[r²SCAN] NiIrGa in C2/m: cell volume (Z = 4) = 154.7 Å³
[PET-OMat-S (machine-learned potential)] PdTi₂ in Fmmm: cell volume (Z = 4) = 193.9 Å³